Simulation summary

formula; symmetry; theory; volume of the unit cell (Z = 2) [Å³]; volume per atom [Å³]
TiU₂BaN₅; Immm, #71; r2SCAN; 258.1; 14.34